DFT results

## AuCuLaMg (R3m, No. 160), lattice fixed to that of MgLaPtAu
HSE06 results
calculated band gap: 0.00 eV